## Hg$_3$HfSe$_2$Br$_6$ (P2$_1$/c, no. 14)
PBEsol results
conventional cell volume: 712.7 Å³
number of atoms in the cell: 24
volume per atom: 29.69 Å³

## YScInN3 (P3m1)
SevenNet-0+D3(BJ) (machine-learned potential) results
conventional cell volume: 76.09 Å³
number of formula units Z: 1

## Ca$_2$SSe (P-6m2, no. 187)
PBEsol results
conventional cell volume: 116.5 Å³
number of formula units Z: 1

## Mn$_3$N (P6$_3$22, no. 182)
PBEsol results
conventional cell volume: 75.26 Å³
number of atoms in the cell: 8